crystal  space group  case  experiment  method  remark  result
Gd₂BiO₂(101) deposited on Bi₄Se₃(0001)  -  -  -  r2SCAN+rVV10  -  separation work 0.71 J/m²; shortest nearest-neighbor distance across the interface 2.94 Å; ΔΦ (Gd₂BiO₂ relative to Bi₄Se₃) -2.89 eV
Rb₂Sc₄O₇  P3̄1m  -  -  r2SCAN  -  d_NN(Sc–O) 1.96 Å; d_NN(Rb–O) 3.03 Å
amorphous Hf₀.₉₃Ti₀.₀₇O₂  -  -  -  r2SCAN+rVV10  a learned potential made the glass  density (d) 9.080 g/cm³; Young's modulus 135.877 GPa; average number of nearest neighbors per cation 6.360; average bond length 2.097 Å; formation energy E_f -3.690 eV per atom
amorphous TeO₂–WO₃–ZrO₂ (70.1 mol% TeO₂, 24.9 mol% WO₃, 5 mol% ZrO₂)  -  -  -  r2SCAN+rVV10  a learned potential made the glass; this method failed its lab check; its conductivities tend to be low  harmonic (Allen-Feldman) thermal conductivity at 100 K 0.305 W m⁻¹ K⁻¹; harmonic (Allen-Feldman) thermal conductivity at 150 K 0.394 W m⁻¹ K⁻¹; harmonic (Allen-Feldman) thermal conductivity at 200 K 0.457 W m⁻¹ K⁻¹; harmonic (Allen-Feldman) thermal conductivity at 250 K 0.503 W m⁻¹ K⁻¹; harmonic (Allen-Feldman) thermal conductivity at 400 K 0.581 W m⁻¹ K⁻¹; harmonic (Allen-Feldman) thermal conductivity at 500 K 0.607 W m⁻¹ K⁻¹
Ag₂AuSb  I4/mmm  -  -  r2SCAN  -  ε″ (interband, 0.5 eV) 70; ε″ (interband, 0.75 eV) 53; ε″ (interband, 1 eV) 36; ε″ (interband, 1.25 eV) 28; ε″ (interband, 1.5 eV) 22; ε″ (interband, 2 eV) 14
cerous oxide  P3̄m1  -  formation enthalpy = -430.9 kcal/mol (hexagonal, 298.15 K)  r2SCAN+U  -  ΔE_f -3.8 eV per atom
HfNi4P2  P42/mnm  (111) surface, no spin  -  r2SCAN  -  surface energy γ 2.1 J/m²
Li₂CoCl₄  P2/m  -  -  r2SCAN+U  -  cell volume per atom 19 Å³/atom